Q: What does DFT-r2SCAN give for Zr5Cr [Cmmm]?
A: The mass density is 6.414 g/cc, the mean NN distance is 2.935 Å, the cell parameter a is 4.918 Å, the b is 15.14 Å, the c is 3.533 Å and the mean radius of the first coordination shell around the zirconium site is 3.231 Å.

In the lab, Na2Si4O9 (ertixiite, cubic) shows a density of 2.34 g/cm³ (calculated from X-ray cell).
Q: What does r2SCAN+rVV10 give for Na2Si4O9 [P63/m]?
A: The mass density is 3.02 g/cc, the decomposition energy (negative if stable) is 42 meV per atom and the E_coh per atom is 5.98 eV per atom.